Computed values

We ran r2SCAN+D3(BJ) on a two-dimensional crystal of InS (indium monosulfide) [P63/mmc, No. 194] (4L) and found that its cleavage energy is 0.27 J/m2. When HgB2S4 [R-3, No. 148] is calculated with r2SCAN+rVV10, the density is 3.45 g/cm³, the energy above competing phases is 3 meV/atom and the cohesive energy is 4.07 eV/atom.